First-principles data

Within r2SCAN, orthorhombic LiPd₃H₄ (lithium palladium hydride) (Cccm, No. 66) is found to have a cell volume V of 271.7 Å³ and a number of atoms in the cell of 32.